DFT results

At the PBEsol level, cubic Ni₇Co in #225 (-1% biaxial strain in the (001) plane) shows a R(589 nm) of 68.92 %, a refractive index at a wavelength of 589 nm of 2.431, an extinction coefficient at 589 nm of 4.417, a refractive index at a wavelength of 193 nm of 1.056 and an extinction coefficient at 193 nm of 2.183.

At the PBEsol level, simple cubic barium bismuthate (at 4 GPa) shows a R(589 nm) of 4.060 %, a refractive index at a wavelength of 589 nm of 1.495, an extinction coefficient at 589 nm of 0.090, a refractive index at a wavelength of 193 nm of 2.388 and an extinction coefficient at 193 nm of 1.181.